First-principles data

hexagonal Ni2Ge in P63/mmc, Pb dopant on a Ge site (Pb_Ge), 1 in 12 by PET-OMat-S (machine-learned potential) → substitution energy E_sub 2.0 eV
trigonal Sc3SeBr7 in P3m1 by r2SCAN+rVV10 → distance between the nearest scandium and selenium atoms 2.60 Å, distance between the nearest scandium and bromine atoms 2.65 Å
WRh2Pt2 in C2/m by DFT-r2SCAN → electric field gradient V_zz at W 1.59 ×10²¹ V/m², electric field gradient V_zz at Rh -3.46 ×10²¹ V/m², (V_xx − V_yy)/V_zz at the Rh site 0.41
(11-20) rhombohedral SrAuAg2 surface in R3m, 4.7 Å film by DFT (LDA) (remark: doubtful) → E_vac − E_F 4.0 eV
orthorhombic LaAsS3 in Pna21 by r2SCAN shifted to the HSE06 gap → a-axis refractive index at 589 nm 3.30, refractive index at 589 nm for light polarized along b 3.21, refractive index n in the crystallographic c direction at λ = 589 nm 3.26
Pbcn CaNb2O6(110) on Fddd RuAl2(101) by r2SCAN+rVV10 → interface separation energy 1.47 J/m2, minimum distance across the interface d_min 1.83 Å, interface dipole -0.874 eV
(1 0 0) tetragonal Rb2AgBiCl6 surface in I4/m, 14.6 Å film by SG4 (remark: doubtful: it includes the strain energy of another functional's geometry) → surface energy 0.2 J/m2
monoclinic AgAsS2 in C2/c by DFT-r2SCAN → DOS effective mass m_d* of the conduction band 2.6 m₀, CB effective density of states at 300 K 1.1e+20 cm^-3, energy difference between the first and second conduction bands 0.00 eV, hole mass 1.2 m₀, hole density-of-states effective mass 2.1 m₀, effective density of states for holes at T = 300 K 7.5e+19 cm^-3